First-principles data

According to PBEsol+D3, Sb2SSe2 in R3m has an electron band mass of 0.19 m_0.
According to DFT (r2SCAN), K2RuN3O5Cl3 in P21/m has an electron band mass of 9.60 m_0.
At the DFT (r2SCAN) level, CaInLaTe3 in Cmcm shows an electron band mass of 0.37 m_0.
According to r2SCAN+rVV10, C8H12N2O2 in P21/c has an electron band mass of 26.00 m_0.
According to DFT (LDA), TaGaBa4O8 in Cmmm has an electron band mass of 0.50 m_0.
At the r2SCAN+U level, CrCsF3 in I4/mcm shows an electron band mass of 2.60 m_0.
At the DFT (PBEsol) level, LuYCl5F in I4mm shows an electron band mass of 0.65 m_0.
According to DFT (r2SCAN), V4Y3TbO16 in C222 has an electron band mass of 1.20 m_0.
According to r2SCAN+U, VCrO3 in P1 has an electron band mass of 4.60 m_0.
At the DFT (r2SCAN) level, SnSiP2O8 in C2/m shows an electron band mass of 1.50 m_0.
According to DFT (PBEsol), Sr3AsClBr2 in P4/mmm (+1% biaxial strain in the (001) plane) has an electron band mass of 0.38 m_0.
At the DFT (LDA) level, Zn2PbCs2S4 in C2/m (+1.6% biaxial strain in the (001) plane, other dimensions held) shows an electron band mass of 0.50 m_0.
At the DFT (r2SCAN) level, Lu2PbS4 in Pnma shows an electron band mass of 0.88 m_0.
According to DFT (r2SCAN), RaCu2O2 in I41/amd has an electron band mass of 0.38 m_0.
According to r2SCAN+rVV10, Ca2KCs2Cl7 in I4/mmm has an electron band mass of 0.46 m_0.
According to DFT (PBEsol), In3AlP2As2 in Cmm2 has an electron band mass of 0.06 m_0.
According to DFT (r2SCAN), MgO in Pm-3m (at 12 GPa) has an electron band mass of 0.33 m_0.
At the r2SCAN+rVV10 level, Sc2HoRb3Te6 in C2/m shows an electron band mass of 0.64 m_0.
According to DFT (r2SCAN), rhombohedral beta-CuSCN has an electron band mass of 1.70 m_0.
According to DFT (r2SCAN), NbSbO4 in Pnna has an electron band mass of 1.90 m_0.
According to WC, cubic CaSiO3 perovskite in Pm-3m (-1.5% uniaxial strain along [001]) has an electron band mass of 0.39 m_0.
According to rev-vdW-DF2, MoSeTe in P63mc has an electron band mass of 0.53 m_0.
According to DFT (r2SCAN), Na2PtS3 in C2/m has an electron band mass of 0.98 m_0.
According to DFT (PBEsol), rock-salt SrO in Fm-3m has an electron band mass of 0.50 m_0. Experiment gives it an electron mass of 0.77 m_e (polaron, Hall mobility).